Computed values

Formula  Space group  Case  Method  Cell volume per atom [Å^3/atom]
Hf2TaN3  C2/m  -  r2SCAN+rVV10  11
Hf3PdCu2Zn3  P-62m  -  SevenNet-0 (machine-learned potential)  16
BeTe  P4_2/mnm  under an applied pressure of 1 GPa  LDA  22
CoNiGa2  P4/mmm  P4/mmm order with 11% unlike pairs  MACE-MPA-0 (machine-learned potential)  12